First-principles data

orthorhombic Sc5As4Se (space group Immm) | SevenNet-l3i5 (machine-learned potential) | unit cell volume 415.8 Å³ | number of atoms in the cell 20
rhombohedral AgBiSe2 | DFT (PBE) | cell volume V (hexagonal axes, 12 atoms) 303.0 Å³
orthorhombic AgTlSe (space group Pnma) | DFT-LDA | cell volume 273.8 Å³ | number of formula units Z 4
tetragonal Y4ZrRh5 (space group P4/mmm) | r2SCAN meta-GGA | cell volume V (10 atoms) 195.2 Å³